compound  space group  functional  result
L12 CoNi3  Pm-3m  DFT-r2SCAN  unit-cell volume 42.60 Å³; number of formula units Z 1
Tl4BaTe3  R-3m, rhombohedral  r2SCAN+rVV10  unit-cell volume (hexagonal axes, 24 atoms) 883.0 Å³; volume per atom 36.79 Å³
PdGa2S4  I4/m, tetragonal  r2SCAN+rVV10  unit-cell volume (14 atoms) 286.3 Å³
BaMgGa3  I-4m2, tetragonal  DFT-r2SCAN  unit-cell volume (Z = 2) 236.7 Å³
SrCa3Ag4  Pmm2, orthorhombic  DFT-r2SCAN  unit-cell volume 224.2 Å³; number of formula units Z 1
lanthanum phosphide  P63/mmc, hexagonal  DFT-PBEsol  unit-cell volume 109.9 Å³; number of atoms in the cell 4; volume per atom 27.48 Å³
CaLuNO  Pmma, orthorhombic  SevenNet-l3i5 (machine-learned potential)  unit-cell volume 129.3 Å³; number of atoms in the cell 8; volume per atom 16.16 Å³
sodium aluminate  P41212, tetragonal  r2SCAN+D3(BJ)-ATM  unit-cell volume 196.6 Å³; number of atoms in the cell 16